* B20 NiSi [#198]: PBEsol, fully quasi-harmonic fully quasi-harmonic average linear thermal expansivity at 300 K using the PBEsol functional 13.7 ppm/K; vs lab value: NiSi (Pnma): linear thermal expansion coefficient 12 10⁻⁶/K (approximate average for polycrystalline thin film)
* Ir3Zn2Ge [#164]: PBEsol fully quasi-harmonic average linear thermal expansivity at 300 K using the PBEsol functional 10.6 ppm/K, degree of cancellation of the positive part of the thermal expansion by negative-γ phonon modes at 300 K with the PBEsol functional 0.0 %
* Ca3Gd2Nb5N10 [R-3m]: PBEsol fully quasi-harmonic average linear thermal expansivity at 300 K using the PBEsol functional 9.0 ppm/K, fraction of the positive thermal expansion canceled by negative-Grüneisen modes at 300 K (PBEsol) 0.0 %
* LuUC2 [#166]: PBEsol fully quasi-harmonic average linear thermal expansivity at 300 K using the PBEsol functional 5.3 ppm/K, fraction of the positive thermal expansion canceled by negative-Grüneisen modes at 300 K (PBEsol) 0.0 %
* KAcPoTe [#187]: PBEsol, fully quasi-harmonic fully quasi-harmonic average linear thermal expansivity at 300 K using the PBEsol functional 22.0 ppm/K
* TiP2 [#129]: PBEsol, fully quasi-harmonic fully quasi-harmonic average linear thermal expansivity at 300 K using the PBEsol functional 10.5 ppm/K
* NaCl-type HoBi: PBEsol fully quasi-harmonic average linear thermal expansivity at 300 K using the PBEsol functional 11.7 ppm/K, degree of cancellation of the positive part of the thermal expansion by negative-γ phonon modes at 300 K with the PBEsol functional 1 %; vs lab value: linear thermal expansion coefficient 10.5 10⁻⁶/K (300 K)